We ran r²SCAN on triclinic KGaF₃ [P1̄] and found that its theoretical density is 3.198 g/cm³, its average nearest-neighbor distance is 1.992 Å, its a-axis length is 4.432 Å, its b lattice parameter is 6.398 Å, its cell parameter along the c axis is 6.583 Å and its average bond length from K to its 8 closest atoms is 2.773 Å.
We ran r²SCAN+rVV10 on orthorhombic Na₃LiI₄ [Cmmm] and found that its shortest Li–I distance is 3.07 Å and its shortest Na–I distance is 3.15 Å.
When monoclinic PdSnTe₃ [C2/m] is calculated with r²SCAN+rVV10, the volume per atom is 32.6 Å^3/atom.
When rhombohedral ZnAl₄As₄Se [R3m] is calculated with rSCAN, the directional harmonic mean hole mass ⟨1/m_h*⟩⁻¹ is 0.330 mₑ.
When the 121Sb nuclear gamma resonance (NGR) spectrum of rhombohedral SrRh₂Sb [R3̄m] is calculated with r²SCAN, the Sb isomer shift relative to InSb is 2.46 mm/s, the Sb Mössbauer quadrupole coupling constant e²qQ is -5.45 mm/s, the antimony electric field gradient (V_zz) is 12.4 ×10²¹ V/m² and the EFG asymmetry parameter η at the Sb site is 0.00.
When CaIn2Ge2 [P-3m1] is calculated with r²SCAN, the real part of the dielectric function at 633 nm is 20 and the optical dielectric constant (imaginary part, 633 nm) is 24.
We ran r²SCAN + SOC on rhombohedral Fe₆Pd₁₂Pt [R3̄] and found that its magneto-crystalline anisotropy energy density K_MCA is 1.26 MJ/m³, its magnetic hardness parameter κ is 1.23, its theoretical (BH)_max is 207 kJ/m³ and its spin-only magnetisation is 1.02 T.
We ran Boltzmann equation in r²SCAN on monoclinic Cu₂AlSe₃ [Cc] and found that its average phonon linewidth-to-frequency ratio at 300 K from the Boltzmann transport equation with r2SCAN is 1.39 %.
We ran r²SCAN+rVV10 on BaO-terminated BaZrO₃ (001) covered by Ag (001) (remark: this method failed a lab check: a work of adhesion's change between two substrates) and found that its work of separation (WoS) is 0.66 J/m², its adhesion work (no more than twice the surface energy of the metal) is 0.66 J/m² and its θ_c is 119 °.
We ran Kwant, on bands from HSE06 with spin-orbit coupling on orthorhombic Zn₂VN₃ [Cmc2₁] (remark: or more, for an indirect gap, without phonons) and found that its zero-bias specific tunnel resistance is 5 log₁₀ of Ω cm².
When tetragonal Ni₇Sn₂SiP₂ [I4/mmm] is calculated with r²SCAN, the interband imaginary permittivity ε″ at 0.5 eV is 48, the interband imaginary permittivity ε″ at 0.75 eV is 64, the interband imaginary permittivity ε″ at 1 eV is 48, the interband imaginary permittivity ε″ at 1.25 eV is 48, the interband imaginary permittivity ε″ at 1.5 eV is 36 and the interband imaginary permittivity ε″ at 2 eV is 22.
We ran r²SCAN + SOC on monoclinic Sr₆AsN₂Cl₃ [C2/m] and found that its spin splitting of the valence band is 0.00 meV, its k-linear spin-splitting coefficient of the valence band is 0.00 eV Å, its spin splitting of the conduction band is 0.00 meV and its conduction band spin splitting parameter α_c is 0.00 eV Å.